## BaNiF6 (R-3m), +2% strain along the [1-100] axis, no transverse cell relaxation
SevenNet-0+D3(BJ) (machine-learned potential) results
strain-induced change in total energy: 1.160 meV atom⁻¹
uniaxial normal stress (compression negative): 1.315 GPa

## ZnNbF6 (Fm-3m), (001) in-plane biaxial strain of -1.5%, no out-of-plane cell relaxation
PET-MAD-S 1.6 (machine-learned potential) results
strain-induced change in total energy: 5.387 meV atom⁻¹
mean biaxial stress (tension positive): -3.858 GPa